When Ni3IrZn4 in Pmmm is calculated with r²SCAN, the electrons per atom (filled shells, Ni 3d) is 9.1, the band centre from the Fermi level (filled shells, Ni 3d) is -1.66 eV, the electrons per atom (filled shells, Ir 5d) is 8.5, the band centre from the Fermi level (filled shells, Ir 5d) is -2.76 eV, the electrons per atom (filled shells, Zn 3d) is 10 and the band centre from the Fermi level (filled shells, Zn 3d) is -7.30 eV.

We ran r2SCAN+rVV10 on a film of trigonal BaMg2P2(10-11) on tetragonal Ca4As2O(101) and found that its work of separation is 1.12 J/m², its shortest distance across is 2.64 Å and its interface dipole is -0.0210 eV.

When La2PdPtSi4 in Amm2 is calculated with r²SCAN, the states at Fermi level with spin-orbit coupling is 0.36 per eV per atom.

When Nd2Pd3Sb4 in Pmma is calculated with r2SCAN+rVV10 (remark: 4f levels left out), the calculated band gap is 0.00 eV.

When Fe10ScSi2 in Immm is calculated with r²SCAN, the volume is 12.5 Å³/atom.

We ran r2SCAN with spin–orbit coupling on positive charge carriers (holes) in Cd2K2O3 in P2_1/c (remark: The undoped crystal's own electrons and holes change the coefficient by 10 μV/K or more up to 10¹⁸ per cm³ at 900 K, and the second set's often at heavier doping and lower temperature too. Those values hang on the gap, and on giving electrons and holes the same relaxation time. r2SCAN usually makes a gap too narrow. HSE06 gives these bands a gap of 1.93 eV) and found that its Seebeck coefficient at 300 K (doping 1e+18 per cm³) is 582 μV/K, its Seebeck coefficient at 300 K (doping 1e+19 per cm³) is 388 μV/K, its Seebeck coefficient at 300 K (doping 1e+20 per cm³) is 218 μV/K and its Seebeck coefficient at 300 K (doping 1e+21 per cm³) is 95 μV/K.

We ran r²SCAN on Pd3S in I-4 and found that its resistivity times mean free path along worst axis is 50.4 ×10⁻¹⁶ Ω m².

We ran r²SCAN on a neutral V_Ta center in Mg3O8Ta2 in Cmce (Ta-rich regime) and found that its unrelaxed formation energy is 18.40 eV and its change of net moment is 1 μB.